DFT results

optB86b-vdW run on monoclinic SnGe2As3 in No. 12 finished: unit cell volume = 597.6 Å³, number of formula units Z = 4
PET-MAD-S 1.6 (machine-learned potential) run on monoclinic InGaAl2P4 in No. 8 finished: unit cell volume (16 atoms) = 346.5 Å³, volume per atom = 21.66 Å³